According to r2SCAN meta-GGA, tetragonal Al₄Ca (space group I4/mmm, tetragonal) has a plasma energy ħω_p of 4.7 eV, an rms Fermi velocity of 0.80 ×10⁶ m/s, a total DOS at the Fermi level (both spins) of 0.27 per eV per atom, an Eliashberg coupling constant λ of 0.42, a λtr of 0.46 and an energy below which phonons contribute 50% of the transport coupling constant λtr of 14 meV.

At the r2SCAN meta-GGA level, orthorhombic Ga₂AuCs (space group Cmcm, orthorhombic) shows a magnitude of the Ga quadrupole coupling constant of 34.0 MHz and a frequency of the uppermost Ga NQR line of 17.1 MHz.

At the r2SCAN + spin-orbit coupling level, tetragonal ZnRh₉Co₂ (space group P4/mmm, tetragonal) shows a spin contribution to the magnetization of 0.58 T.

At the r2SCAN meta-GGA level, tetragonal SnMg₄Si (space group P4/mmm, tetragonal) shows a formation energy from the elements of -0.21 eV per atom.

According to DFT-LDA, CdI2-type nickel dioxide (+1.6% axial strain in the [11̄00] direction) (remark: doubtful: it relaxed to a cell whose proportions differ from the given one's by over 8%; without LO-TO splitting) has a highest phonon wavenumber at q = 0 (without LO–TO splitting) of 656 cm⁻¹.

According to r2SCAN+rVV10, Ir(111) bonded to GaN(101̄0) has an interfacial distance of 2.19 Å.

According to r2SCAN meta-GGA, Sc6GeSe2S3 (space group C2/m) has a scandium 3d density of states at the Fermi energy per eV per scandium atom of 0.75, a germanium 4s density of states at the Fermi energy per eV per germanium atom of 0.003, a germanium 4p density of states at the Fermi energy per eV per germanium atom of 0.10, a selenium 4p density of states at the Fermi energy per eV per selenium atom of 0.067 and a sulfur 3p density of states at the Fermi energy per eV per sulfur atom of 0.043.

At the r2SCAN+U level, monoclinic PdNiAg₂O₄ (space group P2/m, monoclinic) shows a bulk modulus K of 147 GPa.